DFT results

Formula	Space group	Case	Theory	Remark	Result
LaRh4O8	R-3m, No. 166	-	r2SCAN	-	G 58.1 GPa; Young modulus 150 GPa; Poisson ratio (ν) 0.29; density 6.32 g/cm3; bulk modulus (K) 109 GPa; A^U 1.6
In2Se3-tet on Mo0.25W0.75Te2	-	-	r²SCAN+rVV10 with HSE06 band edges	-	electron barrier from Mo0.25W0.75Te2 into In2Se3-tet -0.352 eV
MgGa2Al2	I4/mmm	-	r2SCAN	-	Ga 4s partial density of states at the Fermi level per eV per Ga atom 0.067; Ga 4p partial density of states at the Fermi level per eV per Ga atom 0.22; Al 3p partial density of states at the Fermi level per eV per Al atom 0.17
NbP	I41md, No. 109	n-type carriers	r²SCAN+SOC	The undoped crystal's own electrons and holes change the coefficient by 10 μV/K or more up to 10²⁰ per cm³ at 300 K, up to 10²¹ at 600 K and up to 10²¹ at 900 K, and the second set's often at heavier doping and lower temperature too. Those values hang on the overlap, and on giving electrons and holes the same relaxation time. r2SCAN can close a real gap. HSE06 gives these bands no gap	Seebeck coefficient S at T = 300 K and doping concentration 1e+18 cm⁻³ -26 uV/K; Seebeck coefficient S at T = 300 K and doping concentration 1e+19 cm⁻³ -31 uV/K; Seebeck coefficient S at T = 300 K and doping concentration 1e+20 cm⁻³ -56 uV/K; Seebeck coefficient S at T = 300 K and doping concentration 1e+21 cm⁻³ -46 uV/K